compound; space group; method; remark; magnetic moment per formula unit [μB]
schneiderhöhnite (Fe4As5O13); -; HSE06; not the ground state; 19.00
KBaP; F-43m; r2SCAN; -; 0.00
Gd2SbO4Br; P4/mmm, tetragonal; r²SCAN+rVV10; -; 0.00
K2NaSbSeS3; Cmc21, orthorhombic; r²SCAN+rVV10; -; 0.00